| compound | space group | functional | result |
|---|---|---|---|
| AgCuGa<sub>2</sub>Se<sub>4</sub> | No. 121 | DFT-PBEsol | conventional cell volume 365.9 Å³; number of formula units Z 2 |
| FePdNiPt | P4/mmm | MACE-MPA-0 (machine-learned potential) | conventional cell volume 110.2 Å³; number of atoms in the cell 8 |
| fcc Zr | - | DFT-PBE | conventional cell volume (4 atoms) 92.97 Å³ |
| Fe<sub>3</sub>CoAs<sub>2</sub> | No. 99 | DFT-r2SCAN | conventional cell volume 82.68 Å³; number of atoms in the cell 6 |
| Sr2Bi | I4/mmm | SevenNet-0 (machine-learned potential) | conventional cell volume 483.2 Å³; number of atoms in the cell 12 |
| WMoSe<sub>2</sub>Te<sub>2</sub> | No. 156 | rev-vdW-DF2 | conventional cell volume (6 atoms) 136.9 Å³ |
| Lu<sub>2</sub>S<sub>2</sub>Te | No. 71 | rev-vdW-DF2 | conventional cell volume (Z = 2) 276.3 Å³ |
| AlB2-type CrB2 | P6/mmm | DFT-HSE06 | conventional cell volume 23.85 Å³; number of atoms in the cell 3 |
| Ge<sub>10</sub>Se<sub>17</sub>F<sub>6</sub> | No. 5 | r²SCAN+rVV10 | conventional cell volume (66 atoms) 1710 Å³; volume per atom 25.91 Å³ |
| Rb<sub>3</sub>Tl<sub>2</sub>NpSe<sub>6</sub> | No. 12 | r²SCAN+rVV10 | conventional cell volume 743.8 Å³; number of atoms in the cell 24 |
| NaNbO3 | Im-3 | DFT-r2SCAN | conventional cell volume (40 atoms) 472.4 Å³ |
| Zn<sub>4</sub>GeSiO<sub>8</sub> | No. 156 | DFT-PBEsol | conventional cell volume (14 atoms) 153.1 Å³ |
| BiSnCl5 | Pca21 | r²SCAN+rVV10 | conventional cell volume (28 atoms) 741.7 Å³; volume per atom 26.49 Å³ |
| Cs<sub>2</sub>HgF<sub>4</sub> | No. 139 | r²SCAN+rVV10 | conventional cell volume 304.8 Å³; number of formula units Z 2 |
| Tl<sub>3</sub>MnBr<sub>5</sub> | No. 193 | r²SCAN+U+rVV10 | conventional cell volume (Z = 2) 540.2 Å³ |
| Ge | - | PBE+D3(BJ) | conventional cell volume (8 atoms) 187.4 Å³; volume per atom 23.43 Å³ |
| CdAl<sub>3</sub> | No. 187 | DFT-r2SCAN | conventional cell volume (4 atoms) 70.31 Å³ |
| Ti<sub>6</sub>IrPd | No. 139 | DFT-r2SCAN | conventional cell volume (16 atoms) 255.9 Å³ |
| MgGa<sub>2</sub>Te<sub>4</sub> | No. 97 | DFT-r2SCAN | conventional cell volume (14 atoms) 420.0 Å³ |
| SiGe7O16 | P1 | DFT-PBEsol | conventional cell volume 311.4 Å³; number of formula units Z 1 |
| TiAgB | P-3m1 | DFT-r2SCAN | conventional cell volume (6 atoms) 78.92 Å³; volume per atom 13.15 Å³ |
| HoBiS3 | R3c | r²SCAN+rVV10 | conventional cell volume (hexagonal axes, Z = 6) 776.1 Å³ |
| Ca6Fe17O32 | Cm | r²SCAN+U | conventional cell volume 1340 Å³; number of atoms in the cell 110 |
| Y6Ni6AlGa2 | Immm | PET-OMat-S (machine-learned potential) | conventional cell volume (Z = 2) 560.5 Å³ |